{"formula": "PbB2SnO6", "sg": "No. 148", "xc": "MACE-MPA-0 (machine-learned potential)", "unit cell volume (hexagonal axes, 30 atoms) [Å³]": 376.5}
{"formula": "Nb3Si2", "sg": "No. 127", "xc": "r²SCAN", "cell volume [Å³]": 158.8, "number of formula units Z": 2, "volume per atom [Å³]": 15.88}
{"formula": "CaLa2CSn", "sg": "No. 123", "xc": "GGA-PBEsol", "unit cell volume (5 atoms) [Å³]": 131.5, "volume per atom [Å³]": 26.30}
{"formula": "Sr2MgSb2", "sg": "Cmc21", "xc": "r²SCAN+rVV10", "unit cell volume [Å³]": 674.8, "number of formula units Z": 4, "volume per atom [Å³]": 33.74}
{"formula": "Cu2InAlSe3S", "sg": "No. 1", "xc": "r²SCAN+rVV10", "conventional cell volume [Å³]": 175.0, "number of atoms in the cell": 8}
{"formula": "Sr4Au5Zn2", "sg": "P2/m", "xc": "r²SCAN", "unit cell volume [Å³]": 287.6, "number of atoms in the cell": 11, "volume per atom [Å³]": 26.15}
{"formula": "LaZrPN4", "sg": "No. 63", "xc": "r²SCAN+rVV10", "unit cell volume (28 atoms) [Å³]": 357.3}
{"formula": "NaC2N3", "sg": "No. 14", "xc": "r²SCAN", "unit cell volume [Å³]": 895.0, "number of atoms in the cell": 72, "volume per atom [Å³]": 12.43}
{"formula": "AlGeSe", "sg": "R-3m", "xc": "r²SCAN", "conventional cell volume (hexagonal axes, Z = 6) [Å³]": 449.6}
{"formula": "KNdO2", "sg": "No. 166", "xc": "GGA-PBEsol", "cell volume (hexagonal axes, Z = 3) [Å³]": 202.7}
{"formula": "Ru2GaGe", "sg": "No. 225", "xc": "r²SCAN", "conventional cell volume [Å³]": 215.7, "number of formula units Z": 4}
{"formula": "W2MoN3", "sg": "P-6m2", "xc": "AM05", "volume of the conventional unit cell [Å³]": 59.69, "number of formula units Z": 1, "volume per atom [Å³]": 9.947}
{"formula": "Ca2LaAu3", "sg": "Cmmm", "xc": "r²SCAN", "cell volume V (12 atoms) [Å³]": 295.6}
{"formula": "NbSiP", "sg": "No. 129", "xc": "r²SCAN", "unit-cell volume [Å³]": 91.14, "number of formula units Z": 2, "volume per atom [Å³]": 15.19}
{"formula": "CoBr3", "sg": "C2/m", "xc": "rVV10", "cell volume [Å³]": 394.6, "number of formula units Z": 4}
{"formula": "LaZnGa4", "sg": "No. 191", "xc": "r²SCAN", "unit-cell volume [Å³]": 117.9, "number of formula units Z": 1}
{"formula": "MgZn7S8", "sg": "No. 156", "xc": "SevenNet-l3i5 (machine-learned potential)", "unit cell volume [Å³]": 329.9, "number of formula units Z": 1}
{"formula": "wurtzite-derived Mg2PN3", "xc": "GGA-PBEsol", "volume of the unit cell (Z = 4) [Å³]": 259.4}
{"formula": "In6Ga2Se5S3", "sg": "P3m1", "xc": "CHGNet 0.3.0+D3(BJ) (machine-learned potential)", "cell volume V [Å³]": 421.5, "number of formula units Z": 1}
{"formula": "Hf7Zr8ReO32", "sg": "No. 121", "xc": "r²SCAN", "volume of the conventional unit cell (96 atoms) [Å³]": 1065}
{"formula": "Y2GeBr2", "sg": "No. 166", "xc": "PET-OMat-S+D3(BJ) (machine-learned potential)", "cell volume (hexagonal axes) [Å³]": 422.0, "number of atoms in the cell": 15, "volume per atom [Å³]": 28.13}
{"formula": "Cu2IrCl8", "sg": "No. 2", "xc": "r²SCAN+rVV10", "cell volume V [Å³]": 240.4, "number of atoms in the cell": 11, "volume per atom [Å³]": 21.85}
{"formula": "CoAsO4", "sg": "No. 74", "xc": "r²SCAN+U", "cell volume V [Å³]": 257.3, "number of formula units Z": 4}
{"formula": "TiGeO4", "sg": "No. 65", "xc": "DFT-LDA", "cell volume V [Å³]": 116.2, "number of formula units Z": 2}
{"formula": "NaLiSi2", "sg": "No. 15", "xc": "PET-OMat-S (machine-learned potential)", "volume of the unit cell (16 atoms) [Å³]": 407.5}
{"formula": "Li2S (dilithium sulfide)", "sg": "No. 62", "xc": "r²SCAN+D3(BJ)-ATM", "volume of the unit cell (12 atoms) [Å³]": 168.3}
{"formula": "Na2TbAu2Te4", "sg": "No. 12", "xc": "r²SCAN", "cell volume (18 atoms) [Å³]": 535.3}
{"formula": "Si4CGe3", "sg": "No. 115", "xc": "PET-MAD-S 1.6 (machine-learned potential)", "unit cell volume (8 atoms) [Å³]": 144.4}
{"formula": "GeAsSe", "sg": "No. 52", "xc": "r²SCAN", "unit cell volume [Å³]": 649.2, "number of formula units Z": 8, "volume per atom [Å³]": 27.05}
{"formula": "TbAgTe2", "sg": "No. 113", "xc": "r²SCAN", "volume of the conventional unit cell [Å³]": 239.9, "number of atoms in the cell": 8}
{"formula": "MoSi2 (moly disilicide)", "sg": "No. 123", "xc": "MACE-MPA-0 (machine-learned potential)", "cell volume [Å³]": 47.45, "number of formula units Z": 1}
{"formula": "Zr3Ti6CN2", "sg": "No. 12", "xc": "PET-MAD-S 1.6 (machine-learned potential)", "unit cell volume [Å³]": 367.1, "number of formula units Z": 2}